compound, space group, case, theory, remark, result
Ag4In4Se5S3, P1, -1% biaxial strain in the (001) plane, DFT (PBEsol), -, theoretical band gap 0.15 eV
Ru2RhAl3, Cmmm, -, r2SCAN meta-GGA, -, DOS at the Fermi level 0.61 per eV per atom
NaCd4P3, R-3m, -, r2SCAN meta-GGA, -, bulk modulus 46 GPa
KLaS2 (potassium lanthanum sulfide), R-3m, Vac_S, r²SCAN+rVV10 with HSE06 band edges, further charges may be stable, N_unpaired (q = +2) 0.00; N_unpaired (q = +1) 1; N_unpaired (q = 0) 0.00
Pnnm NiSb2(101) on Fm-3m YPo(100), -, -, r²SCAN+rVV10, -, work of separation (WoS) 1.18 J/m2; shortest film–substrate distance 2.79 Å; junction contact potential 1.37 eV
Zr3Pt3ZnAl2, Amm2, -, r2SCAN meta-GGA, -, average interband ε₂ between 800 and 2500 nm 25
LiSr3As2H, Pnma, -, r2SCAN meta-GGA, -, avg. Bader vol. (Li) 3.7 Å³; avg. Bader vol. (Sr) 20.6 Å³; avg. Bader vol. (As) 46.0 Å³; avg. Bader vol. (H) 12.6 Å³
RbV2O6H, C2/c, -, r2SCAN meta-GGA, -, average Bader charge of Rb 0.91 e; average Bader charge of V 2.27 e; average Bader charge of O -1.02 e; average Bader charge of H 0.67 e
YFeO4, I41/amd, -, r²SCAN+U, -, electron band mass 1.90 m_e
Ag7In2Ga2, C2/m, -, r2SCAN meta-GGA, -, "optical dielectric constant (real part, 633 nm) -20; imaginary part of the dielectric function at 633 nm 15"
cubic HfN(100) on top of hexagonal MoSe2(0001), -, -, r²SCAN+rVV10, this method failed a lab check: work of separation, work of separation (WoS) 1.00 J/m2
C12H36Br2P4Tc, I-42m, at 1 GPa, rev-vdW-DF2, -, density of states within about 0.4 eV of the Fermi energy 0.061 states/eV per atom; spin polarization ratio near the Fermi energy -67.90 %; maximum local spin moment 0.778 μB
SnS2 (tin disulfide), R-3m, +1.5% biaxial strain in the (10-10) plane, vdW-DF, -, electron band mass 0.56 m_e
Tl2Sn2Te3, R-3m, -, r²SCAN+rVV10, -, E_f -0.29 eV atom⁻¹
Rb4CaCd3Br12, Im-3m, -, r²SCAN+rVV10, -, density-of-states mass of conduction electrons 0.28 m_e; effective density of states for electrons at T = 300 K 3.8e+18 cm^-3; energy distance from the lowest conduction band to the next 2.35 eV; effective mass (holes) 1.3 m_e; m_dh* 1.3 m_e; effective DOS N_v (T = 300 K) 3.8e+19 cm^-3
MoPt6Au, P4/mmm, -, r2SCAN meta-GGA, -, occupation n_4d per Mo atom 5.0; normalized first moment of the occupied Mo 4d projected density of states about E_F -3.66 eV; occupation n_5d per Pt atom 8.9; normalized first moment of the occupied Pt 5d projected density of states about E_F -3.59 eV; occupation n_5d per Au atom 9.7; normalized first moment of the occupied Au 5d projected density of states about E_F -4.35 eV
Cs8AmO6, R-3, -, r²SCAN+rVV10, -, occupation n_2p per O atom 5.2; occupied O 2p band centre relative to the VBM -2.18 eV
MnAl2VSe5, Pm, -, HSE06 hybrid DFT, -, theoretical band gap 1.48 eV
YInS2, R3m, conduction electrons, HSE06 + spin-orbit coupling, -, Seebeck coefficient at 900 K and a carrier concentration of 1e+18 cm⁻³ -768 uV/K; Seebeck coefficient at 900 K and a carrier concentration of 1e+19 cm⁻³ -571 uV/K; Seebeck coefficient at 900 K and a carrier concentration of 1e+20 cm⁻³ -374 uV/K; Seebeck coefficient at 900 K and a carrier concentration of 1e+21 cm⁻³ -186 uV/K
BaAg2In2, Cmme, "Cs substituting for Ba, 1 in 6", optPBE-vdW, -, density of states within about 0.4 eV of the Fermi energy 0.602 states/eV per atom
Hf3Ru4Zn, R-3m, "+3% biaxial strain in the (0001) plane, other dimensions held", SevenNet-0 (machine-learned potential), -, E_strained − E_unstrained 31.86 meV per atom; mean biaxial stress (tension positive) 9.959 GPa
Sc2CuAl3, R-3m, -, r2SCAN meta-GGA, -, avg. Bader vol. (Sc) 12.4 Å³; avg. Bader vol. (Cu) 22.1 Å³; avg. Bader vol. (Al) 18.5 Å³
Ca2ZrSi4O12, P21/m, -, r2SCAN meta-GGA, -, net magnetic moment μ 0.00 μ_B/atom
La3ZnN, Pm-3m, -, r²SCAN+rVV10, -, V_zz(La) -30.9 ×10²¹ V/m²; asymmetry parameter of the electric field gradient at La 0.00; modulus of the lanthanum nuclear quadrupole coupling e²Qq/h 154 MHz; highest NQR transition frequency for La 32.9 MHz; V_zz(Zn) 0.00 ×10²¹ V/m²; V_zz(N) 0.00 ×10²¹ V/m²
FrAuBr3, I4/mmm, -, r²SCAN + spin-orbit coupling, -, E_g (r2SCAN+SOC) 0.49 eV
CeNi5B2, Immm, -, r2SCAN meta-GGA, -, shear modulus 89 GPa; elastic modulus 233 GPa
Sr4P2Te, Fd-3m, -, r²SCAN+rVV10, -, lattice vibrational free energy at 50 K 24 meV per atom; lattice vibrational free energy at 100 K 18 meV per atom; lattice vibrational free energy at 200 K -8 meV per atom; lattice vibrational free energy at 298 K -44 meV per atom; lattice vibrational free energy at 600 K -200 meV per atom; lattice vibrational free energy at 1000 K -466 meV per atom
Zr2N2Se, P63/mmc, Vac_N, r²SCAN with HSE06 band edges, further charges may be stable, "no-phonon line energy for electron trapping by the defect in charge state +2 0.69 eV; structural relaxation energy after a defect of charge +2 captures an electron 0.34 eV; ⟨ħω⟩ (e⁻ capture, initial q = +2) 40 meV; HR factor S, lower limit (e⁻ capture, charge state +2) 8.6; classical barrier for electron capture by multiphonon emission at a center of charge +2 0.09 eV; E_em (radiative e⁻ capture, initial charge +2) 0.35 eV"
Sn2SeCl2, R-3m, -, r²SCAN+rVV10, -, hole effective mass in the ab plane 0.61 m_e; c-axis hole effective mass 0.85 m_e
TlAgBaF6, P312, -, r²SCAN shifted to the HSE06 gap, -, long-wavelength refractive index 1.53; electronic contribution to the dielectric constant 2.35; real part of the complex refractive index at 589 nm 1.55; double refraction at long wavelengths 0.020; 589 nm birefringence 0.023; Abbe number (ν_d) 42
CrPd3Pt4, I4/mmm, -, r2SCAN meta-GGA, -, Cr local moment 3.02 μB; Pt local moment 0.05 μB
Pd2CuZn2Al, Pmc21, -, r2SCAN meta-GGA, -, E_f -0.51 eV atom⁻¹